formula & space group & method & result \\
\hline
rhombohedral Hf4C2Te & R-3m & r2SCAN & mean Hf Bader volume 15.8 Å³; mean C Bader volume 14.9 Å³; mean Te Bader volume 27.3 Å³ \\
tetragonal ordered RbLiTe0.5Se0.5 & P4mm & HSE06 & calculated smallest direct band-gap energy Eg,dir 3.19 eV; calculated Eg^SOC 2.91 eV; calculated SOC-corrected minimum direct gap 2.96 eV \\